DFT results

When Ga3Ir3Ge4 (Im-3m) is calculated with r²SCAN, the net magnetization is 0.00 μ_B/atom.